AlAgSi2S6 (P42/m, No. 84) / DFT-PBE / conventional cell volume (20 atoms): 493.2 Å³ / volume per atom: 24.66 Å³
rock salt GaP (Fm-3m, No. 225) / DFT-r2SCAN / conventional cell volume: 133.8 Å³ / number of formula units Z: 4
MgSiO3 (Fddd, No. 70) / DFT-r2SCAN / conventional cell volume: 748.8 Å³ / number of formula units Z: 16 / volume per atom: 9.360 Å³
PtDySi3 (I4mm, No. 107) / MACE-MPA-0 (machine-learned potential) / conventional cell volume (10 atoms): 175.4 Å³
Rh2Y3Sb3 (P21/m, No. 11) / DFT-r2SCAN / conventional cell volume (Z = 2): 376.0 Å³ / volume per atom: 23.50 Å³
B2 AlRu / DFT (LDA) / conventional cell volume: 25.83 Å³ / number of formula units Z: 1 / volume per atom: 12.92 Å³
AlCuAgPt (Pmmm, No. 47) / DFT (LDA) / conventional cell volume (Z = 1): 55.27 Å³
ZnAt2 (P-3m1, No. 164) / rVV10 / conventional cell volume: 107.1 Å³ / number of atoms in the cell: 3